Calculated properties

tetragonal RbInTe2 (space group I4/mcm), carriers: electrons by full matrix elements in PBEsol, on HSE06's bands → mobility of electrons from a full-matrix-element calculation 140 cm² V⁻¹ s⁻¹
tetragonal Cd2SbI (space group I-42d), carriers: electrons by full matrix elements in PBEsol, on HSE06's bands → mobility of electrons from a full-matrix-element calculation 730 cm² V⁻¹ s⁻¹
cubic LiRaF3 (space group Pm-3m), carriers: electrons by full matrix elements in PBEsol, on HSE06's bands → mobility of electrons from a full-matrix-element calculation 22 cm² V⁻¹ s⁻¹